HSE06+D3(BJ) predicts that Bi3Sb5O4S8 (No. 44) (remark: doubtful: it includes the strain energy of another functional's geometry) has a mixing energy relative to Bi2OS2 and Sb2OS2 in the P4/nmm structure of -12.45 meV atom⁻¹.